{"formula": "Cu₂SiTe₃", "sg": "Imm2, no. 44", "xc": "MS-B86bl", "volume [Å³/atom]": 25.9}
{"formula": "Cs₂Zn₂Sb₄Te₉", "sg": "C2/m, no. 12", "xc": "HSEsol", "remark": "the crystal is unstable", "exothermicity of the O₂ uptake reaction [eV per molecule]": 5.48}